DFT results

Formula & Space group & Method & Result \\
\hline
CaScPt2Ga2 & P-3m1 & GGA-PBEsol & cell volume V (Z = 1) 113.1 Å³ \\
Ni3PtBa2 & R-3m & r²SCAN & volume of the conventional unit cell (hexagonal axes, 18 atoms) 337.2 Å³ \\
ZrTi3Ge4Si4 & C2 & PET-OMat-S (machine-learned potential) & unit-cell volume 379.9 Å³; number of formula units Z 2 \\
CuAu I & - & PET-OMAD-S (machine-learned potential) & volume of the conventional unit cell 28.37 Å³; number of atoms in the cell 2 \\
GaS2 & P1 & GGA-PBEsol & conventional cell volume (Z = 2) 129.8 Å³ \\
Mn8Co6Si4Bi5 & Cmmm & r²SCAN & cell volume V (Z = 2) 774.2 Å³ \\
Rb2SiCl6 & Fm-3m & r2SCAN+rVV10 & unit-cell volume 921.6 Å³; number of formula units Z 4 \\
ordered ZnS0.4Se0.6 & R-3m & SevenNet-0 (machine-learned potential) & cell volume V (hexagonal axes, 30 atoms) 547.9 Å³ \\
ScSnO2 & C2/m & GGA-PBEsol & unit cell volume (Z = 2) 117.5 Å³; volume per atom 14.69 Å³ \\
La3As2Se & Immm & r2SCAN+rVV10 & conventional cell volume (Z = 2) 347.5 Å³ \\
In4AuCu & P4/mmm & PET-OMat-S (machine-learned potential) & unit cell volume (6 atoms) 139.5 Å³ \\
Al4N2PAs & P-42m & r²SCAN & conventional cell volume 121.6 Å³; number of formula units Z 1 \\
Co5W4Nb & P4/mmm & HSE06 & volume of the conventional unit cell (Z = 1) 130.8 Å³ \\
Ru4WZrLu2 & R-3m & r²SCAN & unit cell volume (hexagonal axes, 24 atoms) 405.6 Å³ \\
Hg3Cd3Se2Te3S & Cm & r2SCAN+rVV10 & cell volume V 742.5 Å³; number of formula units Z 2; volume per atom 30.94 Å³ \\
Mo2CuAl5 & P4/mmm & EAM (force field) & unit cell volume (Z = 1) 130.8 Å³ \\
Sn2Pt2K & R-3m & rev-vdW-DF2 & conventional cell volume (hexagonal axes, Z = 3) 415.9 Å³ \\
Rb2CsBr3 & P-3m1 & N12 & volume of the unit cell (Z = 1) 265.3 Å³ \\
rhombohedral Ni3S2 & - & r²SCAN & cell volume (hexagonal axes, 15 atoms) 197.0 Å³ \\
Sb3GaSe2S2Te2 & Cm & r2SCAN+D3(BJ) & volume of the unit cell 552.3 Å³; number of atoms in the cell 20; volume per atom 27.61 Å³ \\
In4GaAlP6 & Cm & GGA-PBEsol & conventional cell volume 564.5 Å³; number of formula units Z 2 \\
Hg4Sr2Ba & Immm & HSE06 & cell volume V 474.8 Å³; number of atoms in the cell 14; volume per atom 33.91 Å³ \\
SnCdP2 chalcopyrite & - & PET-MAD-S 1.6 (machine-learned potential) & conventional cell volume 408.6 Å³; number of formula units Z 4 \\
Au7Pt3 & Amm2 & r²SCAN & unit cell volume (Z = 2) 336.6 Å³ \\